Computed values

Calculations on KLa2F7 in Cmmm with PET-MAD-S 1.6 (machine-learned potential) yield a unit-cell volume (Z = 2) of 400.3 Å³ and a volume per atom of 20.01 Å³.